Task: estimate the r²SCAN+rVV10 result for Sr6O5 (P-1).
Answer: cell volume (Z = 5) 1060 Å³

Task: estimate the rev-vdW-DF2 result for YLuF$_{2}$Cl$_{4}$ (C2, No. 5).
Answer: unit cell volume 316.4 Å³ and number of atoms in the cell 16

Q: What does r²SCAN give for Na3TaF8 (C2/c)?
A: The volume of the unit cell (48 atoms) is 579.5 Å³ and the volume per atom is 12.07 Å³.

Q: What does SevenNet-l3i5 (machine-learned potential) give for Ni$_{4}$Pt$_{4}$Cu (I4/mmm, No. 139)?
A: The unit-cell volume (Z = 2) is 242.0 Å³ and the volume per atom is 13.44 Å³.

Q: What does GGA-PBEsol give for orthorhombic lanthanum lutetium oxide?
A: The conventional cell volume (Z = 4) is 287.9 Å³.

Task: estimate the GGA-PBEsol result for Nb5Mo (Cmmm).
Answer: cell volume 204.7 Å³ and number of atoms in the cell 12

Task: estimate the PW91 result for Ru$_{3}$NiGeSi$_{3}$ (Pm, No. 6).
Answer: unit cell volume (8 atoms) 111.0 Å³

Task: estimate the GGA-PBEsol result for TaNbAsN (Cm, No. 8).
Answer: conventional cell volume 220.1 Å³ and number of atoms in the cell 16

Task: estimate the rev-vdW-DF2 result for AlB$_{3}$As$_{4}$ (Imm2, No. 44).
Answer: unit-cell volume 515.1 Å³, number of atoms in the cell 32 and volume per atom 16.10 Å³

Task: estimate the GGA-PBEsol result for KYS2 (R-3m).
Answer: volume of the conventional unit cell (hexagonal axes) 300.7 Å³ and number of formula units Z 3

Q: What does HSE give for Al$_{5}$P$_{3}$Se$_{3}$ (Pmm2, No. 25)?
A: The unit cell volume is 247.9 Å³ and the number of atoms in the cell is 11.

Task: estimate the r²SCAN result for RbMg$_{4}$PAs$_{2}$ (P4/mmm, No. 123).
Answer: unit cell volume (Z = 1) 202.9 Å³ and volume per atom 25.36 Å³

Q: What does r²SCAN give for ordered Ge$_{2.5}$Si$_{0.5}$N$_{4}$ (I-4, No. 82)?
A: The unit cell volume (28 atoms) is 306.9 Å³.

Task: estimate the DFT-LDA result for PtTe (R-3m, No. 166).
Answer: cell volume V (hexagonal axes) 265.8 Å³ and number of atoms in the cell 12

Q: What does GGA-PBEsol give for Ca2Pd4SiGeSb2 (Amm2)?
A: The unit-cell volume (20 atoms) is 398.4 Å³.

Q: What does GGA-PBEsol give for delta-dinickel silicide?
A: The cell volume V (12 atoms) is 127.4 Å³.

Task: estimate the r²SCANh result for rubidium azide (P4/mmm, No. 123).
Answer: cell volume V (4 atoms) 78.16 Å³

Q: What does r²SCAN give for Co$_{4}$FeNi$_{3}$ (Im-3m, No. 229)?
A: The cell volume (Z = 2) is 176.1 Å³.

Q: What does GGA-PBE give for zincblende gallium(III) arsenide (F-43m, No. 216)?
A: The unit cell volume (8 atoms) is 190.0 Å³.

Q: What does GGA-PBE give for MgZn$_{2}$Si$_{3}$N$_{6}$ (P31m, No. 157)?
A: The volume of the conventional unit cell is 130.1 Å³ and the number of formula units Z is 1.

Task: estimate the GGA-PBEsol result for FeNi2 (I4/mmm).
Answer: cell volume 63.73 Å³, number of atoms in the cell 6 and volume per atom 10.62 Å³

Q: What does SevenNet-0 (machine-learned potential) give for Ag4PdCu3 (C2/m)?
A: The cell volume is 248.7 Å³, the number of atoms in the cell is 16 and the volume per atom is 15.54 Å³.

Q: What does PET-OMat-S+D3(BJ) (machine-learned potential) give for BiSbTe3 (R3m)?
A: The cell volume (hexagonal axes) is 493.5 Å³ and the number of formula units Z is 3.

Task: estimate the PET-OMAD-S (machine-learned potential) result for Sr2SO (P4/mmm).
Answer: cell volume 89.20 Å³ and number of formula units Z 1